{"formula": "Mn2OCl2", "sg": "Fdd2", "xc": "r²SCAN", "total magnetic moment per formula unit [μB]": 0.00}
{"formula": "Mg7O8V", "sg": "Pmmm, No. 47", "xc": "r²SCAN+U", "magnetic moment per formula unit [μB]": 0.00}
{"formula": "AgCoCuMo", "sg": "F-43m, No. 216", "xc": "PBEsol", "remark": "another spin order may be lower", "total magnetic moment [μB per formula unit]": 0.87}
{"formula": "AuBiGa", "sg": "Cmce, No. 64", "xc": "r²SCAN", "net moment [μB/formula unit]": 0.00}
{"formula": "O6OsRhSr2", "sg": "R-3, No. 148", "xc": "TPSS", "remark": "another spin order may be lower", "magnetic moment [μB/formula unit]": 2.95}
{"formula": "AgPb2Se4Y", "sg": "C2/m, No. 12", "xc": "r²SCAN+rVV10", "magnetic moment [μB per formula unit]": 0.00}
{"formula": "L12 Fe3Ga", "sg": "Pm-3m", "xc": "r²SCAN+SOC", "magnetic moment [μB/formula unit]": 7.27}
{"formula": "BiBrSe", "sg": "P-3m1, No. 164", "xc": "rev-vdW-DF2", "magnetic moment per formula unit [μB]": 0.00}
{"formula": "CoS2Zn", "sg": "Pna2_1, No. 33", "xc": "r²SCAN+rVV10", "net moment per formula unit [μB]": 0.00}
{"formula": "Al4Eu", "sg": "I4/mmm, No. 139", "xc": "WC", "magnetic moment [μB/formula unit]": 6.96}
{"formula": "Co2Mn", "sg": "I4/mmm, No. 139", "xc": "r²SCAN", "net magnetic moment [μB per formula unit]": 7.1}
{"formula": "Be4MnO5", "sg": "Cmc2_1, No. 36", "xc": "r²SCAN+U", "net moment [μB/formula unit]": 0.00}
{"formula": "Cs3Nb4Se12", "sg": "Cm, No. 8", "xc": "r²SCAN+rVV10", "magnetic moment [μB per formula unit]": 0.00}
{"formula": "O5SiSr3", "sg": "P6_3mc, No. 186", "xc": "r²SCAN", "net magnetic moment per f.u. [μ_B]": 0.00}
{"formula": "Ag2Nb2WO8F2", "sg": "Aem2", "xc": "r²SCAN+rVV10", "magnetic moment [μB/formula unit]": 0.00}
{"formula": "BrCrO", "sg": "Pmmn, No. 59", "xc": "PBE", "total magnetic moment [μB per formula unit]": 0.00}
{"formula": "Heusler AlCo2Ta", "xc": "r²SCAN", "total magnetic moment [μB per formula unit]": 2.0}
{"formula": "FeNi3Pt4", "sg": "P4mm, No. 99", "xc": "PBEsol", "remark": "another spin order may be lower", "net magnetic moment per f.u. [μ_B]": 6.42}
{"formula": "O4SnW", "sg": "Pna2_1, No. 33", "xc": "r²SCAN", "net magnetic moment per f.u. [μ_B]": 0.00}
{"formula": "PrAuAl", "sg": "Pnma", "xc": "GAM", "remark": "other calculations of this phase find no net moment", "total spin moment [μB per formula unit]": 2.75}
{"formula": "MoO3", "sg": "R3c, No. 161", "xc": "r²SCAN", "total spin moment [μB/formula unit]": 0.00}
{"formula": "CdSe4Tl2", "sg": "I-4, No. 82", "xc": "r²SCAN+rVV10", "magnetic moment per formula unit [μB]": 0.00}
{"formula": "tetragonal BiClO", "sg": "P4/nmm, No. 129", "xc": "HSE06+D3", "total magnetic moment [μB/formula unit]": 0.00}
{"formula": "CaLaRuSn", "sg": "Pnma, No. 62", "xc": "r²SCAN", "total magnetic moment [μB per formula unit]": 0.00}